First-principles data

Within r2SCAN+SOC, Br5 Cl2 Hg2 Rb3 (space group No. 139) is found to have a valence-band spin splitting of 0.00 meV, a coefficient α of the SOC-induced valence-band spin splitting of 0.00 eV Å, a conduction-band spin splitting of 0.00 meV and a conduction band spin splitting parameter α_c of 0.00 eV Å.

Free carriers (electrons) in trirutile Li2GeF6 was studied in r2SCAN+SOC, where its peak τ-scaled power factor σS²/τ at 600 K equals 10 ×10¹⁰ W/(m K² s) and its peak τ-scaled power factor σS²/τ at 900 K equals 17 ×10¹⁰ W/(m K² s).

Within r²SCAN, Au1 La7 Pt4 (space group No. 8) is found to have a Fermi-level DOS including spin-orbit effects of 0.81 per eV per atom.

Within GW (G0W0 from r2SCAN), P2 Sn1 Zn1 (space group No. 115) is found to have a theoretical band gap of 1.38 eV. Measurements on P2 Sn1 Zn1 (chalcopyrite, I-42d) find a band gap of 1.45 eV.

A dilute Bi solute in Y3Pd2Si3 (space group Cmcm) was studied in r²SCAN (remark: it replaces Si; with a chemical potential of -1.31 eV for the replaced atom), where its ΔH_sol (elemental solute reference) equals -0.96 eV.

Au2 Ca2 Pt1 (space group No. 12) was studied in r²SCAN, where its unscreened free-carrier plasma energy ħω_p equals 3.72 eV, its minimum unscreened ħω_p over polarizations equals 3.17 eV, its first (lowest) plasmon energy equals 8.27 eV, its solar absorptance of an opaque sample equals 48 %, its luminous transmittance of a 10 nm thick film equals 33 % and its width of the energy range where the principal components of Re ε differ in sign equals 0.00 eV.

NaCo2Mo2O10H3 (space group C2/m) was studied in HSE, where its largest absolute integrated magnetization in any Co atomic sphere equals 2.63 μ_B.

Within r²SCAN, C3 N6 Nd2 (space group No. 12) (remark: 4f levels left out) is found to have an energy above hull (E_hull) of 0.0 meV atom⁻¹ and a density of 4.35 g/cm³.

Within r²SCAN, SmCuS2 (space group P21/c) is found to have a c_V(298 K) of 0.334 J/g·K.

Within r²SCAN, Ge1 S4 Th5(103) surface (space group No. 71) is found to have an E_vac − E_F of 2.77 eV.

B3 Mo1 (space group No. 166) was studied in PBEsol+DMFT, where its maximum dynamically screened moment of a d shell in the paramagnetic state equals 0.000 μ_B, its largest equal-time local magnetic moment of any d shell equals 1.716 μ_B and its mass enhancement factor equals 1.044.

CsRa2BiO5 (space group Immm) was studied in r²SCAN, where its effective electron mass in the c direction equals 0.48 m₀, its electron mass parallel to the a-axis equals 0.52 m₀ and its m_e*[010] equals 0.98 m₀.